Simulation summary

With SCAN+rVV10, we obtain for Al5Cr [P6322] (in the unit cell of MoAl5) an electronic DOS in a window of about ±0.4 eV centered on the Fermi energy of 0.303 states/eV per atom. Calculations on Ni5Pt3Fe4 [Pm] with BLYP yield an electronic DOS in a window of about ±0.4 eV centered on the Fermi energy of 0.961 states/eV per atom, a spin polarisation of the electronic states near the Fermi level of -51.34 % and a highest spin moment of any atom of 2.820 μ_B. Calculations on MoTa15Si8 [Imm2] with DFT-LDA yield an electronic DOS in a window of about ±0.4 eV centered on the Fermi energy of 0.628 states/eV per atom. Calculations on Al8Fe4Hf [I4/mmm] (at a pressure of 5 GPa) with PBEsol+SOC yield an electronic DOS in a window of about ±0.4 eV centered on the Fermi energy of 0.537 states/eV per atom, a highest spin moment of any atom of 1.237 μ_B and a magnitude of the largest atomic orbital magnetic moment of 0.031 μ_B. With HSEsol, we obtain for Nb2ScLuSi2 [Ima2] an electronic DOS in a window of about ±0.4 eV centered on the Fermi energy of 0.600 states/eV per atom. Calculations on the neutral V_La defect in In9La2Ca [P4/mmm] (24-atom simulation cell) with r²SCAN yield an electronic DOS in a window of about ±0.4 eV centered on the Fermi energy of 0.513 states/eV per atom. With BEEF-vdW, we obtain for the S_P defect in Y6SbP2Se3 [P-1] (1 in every 6 substituted) an electronic DOS in a window of about ±0.4 eV centered on the Fermi energy of 0.356 states/eV per atom. Calculations on the Zr_Sc defect in ScSrSb [I4/mmm] (1 in every 10 substituted) with HSE yield an electronic DOS in a window of about ±0.4 eV centered on the Fermi energy of 0.766 states/eV per atom. Calculations on Si substituting for Ga (next to 12 Ga) in AgGa7 [Fm-3m] (1 in 28) with HSE (remark: doubtful) yield an electronic DOS in a window of about ±0.4 eV centered on the Fermi energy of 0.363 states/eV per atom. With HISS, we obtain for LaCo4B4 [P42/n] an electronic DOS in a window of about ±0.4 eV centered on the Fermi energy of 0.245 states/eV per atom. With r2SCAN+rVV10, we obtain for Ni4SiGe [Pmn21] an electronic DOS in a window of about ±0.4 eV centered on the Fermi energy of 0.408 states/eV per atom. Calculations on ZnCu6O8 [Fm-3m] (uniaxial strain ε = -0.5% along [111]) with DFT-LDA yield an electronic DOS in a window of about ±0.4 eV centered on the Fermi energy of 0.471 states/eV per atom. Calculations on Ni2LaB2C [I4/mmm] with optB86b-vdW yield an electronic DOS in a window of about ±0.4 eV centered on the Fermi energy of 0.352 states/eV per atom. Calculations on Ni4PdCo [P2/m] with rMS-RPBEl yield an electronic DOS in a window of about ±0.4 eV centered on the Fermi energy of 1.012 states/eV per atom, a spin polarisation of the electronic states near the Fermi level of -69.99 % and a highest spin moment of any atom of 2.046 μ_B. Calculations on the neutral B_i defect in Nb3SiN [Cmcm] (30-atom simulation cell) with HSE yield an electronic DOS in a window of about ±0.4 eV centered on the Fermi energy of 0.364 states/eV per atom. With r2SCAN+SOC, we obtain for BiPb2Pd8 [C2/m] an electronic DOS in a window of about ±0.4 eV centered on the Fermi energy of 0.480 states/eV per atom.